DFT results

- trigonal ordered In₀.₂₅Ga₀.₇₅S (P3m1, trigonal): PBE+D3(BJ) conventional cell volume 180.5 Å³, number of atoms in the cell 8
- rhombohedral Pb₂SnHfO₆ (R3m, rhombohedral): MACE-MPA-0 (machine-learned potential) conventional cell volume (hexagonal axes, Z = 3) 434.0 Å³
- cubic In₄As₃P (P4̄3m, cubic): r2SCAN+rVV10 conventional cell volume 219.6 Å³, number of formula units Z 1
- tetragonal Cs₄SnCl₆ (P4/mnc, tetragonal): r2SCAN+rVV10 conventional cell volume (Z = 2) 795.1 Å³
- LaCu2Si3 (P6/mmm): SG4 conventional cell volume (6 atoms) 94.24 Å³
- cubic Ru₂MnSb (Fm3̄m, cubic): r2SCAN meta-GGA conventional cell volume 239.5 Å³, number of formula units Z 4
- monoclinic Cs₂ScInTe₄ (C2, monoclinic): r2SCAN meta-GGA conventional cell volume (16 atoms) 722.4 Å³, volume per atom 45.15 Å³
- 3R-MoSSe (R3m): rev-vdW-DF2 conventional cell volume (hexagonal axes, 9 atoms) 174.7 Å³
- monoclinic K₅VO₅ (C2/c, monoclinic): PBE+U conventional cell volume 810.9 Å³, number of formula units Z 4
- rhombohedral BiAlO3 (R3c): MACE-MPA-0 (machine-learned potential) conventional cell volume (hexagonal axes, Z = 6) 348.5 Å³, volume per atom 11.62 Å³
- LiPt6Cd (P4/mmm): r2SCAN meta-GGA conventional cell volume (8 atoms) 121.4 Å³, volume per atom 15.17 Å³
- gamma-TiAl (P4/mmm): DFT-LDA conventional cell volume (2 atoms) 30.39 Å³